Calculated properties

* a-Si–B–Al–O–N (21.5 at.% Si, 11.7 at.% B, 3.3 at.% Al, 59.7 at.% O and 3.8 at.% N): r2SCAN+rVV10 (remark: a learned potential made the glass) mean Born effective charge of aluminum 2.61 e, mean Born effective charge of boron 2.17 e, mean Born effective charge of nitrogen -1.86 e, mean Born effective charge of oxygen -1.61 e, mean Born effective charge of silicon 3.21 e
* barium zinc silicide (Ba2ZnSi) in R3m, lattice parameters set to Ba2AuSi values: HSE06 calculated band gap 0.00 eV
* hafnium zirconium selenide (HfZr2Se6) in P-31c, +1% isotropic strain within the (0001) plane: rev-vdW-DF2 (remark: doubtful: the gap is so narrow that the bands may be inverted) electron band mass 0.47 m_e
* InAlAs2 (001) contacted by Hf2Pd: r2SCAN γ_int 0.34 J/m2
* CuGa5S8 in C2: r2SCAN with spin–orbit coupling band gap Eg including spin-orbit coupling (r2SCAN) 1.22 eV [experiment: CuGa5S8 (amorphous): band gap = 2.0 eV (film, spray-pyrolysed)]
* La-Mg compound La3Mg in I4/mmm: r2SCAN (ρλ)_max (worst transport axis) 15.0 ×10⁻¹⁶ Ω m²
* Zr2TiN3 in Immm: r2SCAN ε′(633 nm) -10, ε″(633 nm) 3.1
* 2D heterostructure CaFI/MoSSe: r2SCAN+rVV10 with HSE06 band edges ΔEc (CaFI relative to MoSSe) 1.84 eV